{"compound": "TmOI", "space_group": "No. 129", "system": "temperature: 300", "method": "r2SCAN+rVV10", "lattice thermal conductivity in r2SCAN with dispersion forces at 300 K in the best direction [W/(m K)]": 8.7, "mean lattice thermal conductivity with one isotope of each element at 300 K by the Boltzmann equation in r2SCAN [W/(m K)]": 6.05, "share of the heat-carrying phonons' scattering that is by four-phonon collisions at 300 K by the Boltzmann equation in r2SCAN [%]": 10, "free path beyond which half of the heat is carried at 300 K by the Boltzmann equation in r2SCAN [nm]": 13.2, "lattice thermal conductivity along a at 300 K by the Boltzmann equation in r2SCAN [W/(m K)]": 8.73, "lattice thermal conductivity along b at 300 K by the Boltzmann equation in r2SCAN [W/(m K)]": 8.73}